Computed values

Compound & Space group & System & Method & Result \\
\hline
Ba2YS3 & C2/m & at 600 K & r2SCAN+rVV10 & phonon frequency below which 50% of the heat is carried 49 1/cm; phonon frequency below which 90% of the heat is carried 83 1/cm \\
Ge$_{2}$S$_{3}$H$_{2}$ & R$\bar{3}$, rhombohedral & +1.5% biaxial strain in (0001), no Poisson relaxation & r2SCAN+D3(BJ) & calculated bandgap energy 2.72 eV \\
covellite CuS & P63/mmc & - & r2SCAN & electronic density of states at the Fermi level N(E$_{F}$) 0.28 per eV per atom \\
C6H7NS & Pc & - & r2SCAN+rVV10 & stiffness coefficient c$_{44}$ 7.1 GPa; stiffness coefficient c$_{55}$ 8.6 GPa; stiffness coefficient c$_{66}$ 4.6 GPa; stiffness coefficient c$_{15}$ 13.6 GPa; stiffness coefficient c$_{25}$ 6.0 GPa; stiffness coefficient c$_{35}$ 3.5 GPa \\
HfNiGe (101) & Pnma, orthorhombic & Ge-terminated, with Hf beneath & r2SCAN & surface formation energy 2.04 J m⁻² \\
CoNi$_{2}$ & Cmcm, orthorhombic & - & r2SCAN + SOC & local orbital moment on Co for spin quantisation along the a axis 0.078 Bohr magnetons; orbital magnetic moment of cobalt with spins along the b axis 0.076 Bohr magnetons \\
EuTmCuS$_{3}$ & Cmcm, orthorhombic & - & HSE06 & optical dielectric constant 6.27; optical refractive index 2.50; linear birefringence 0.113; optical reflectivity at photon energies below E$_{g}$ 0.184; α$_{e}$ 18.9 Å³ per formula unit \\
YRh2Pt4AuAl4 & I4/mmm & - & r2SCAN & signed distance to the hull of all other phases (positive above) 17 meV/atom; DOS at E$_{F}$ 0.23 per eV per atom \\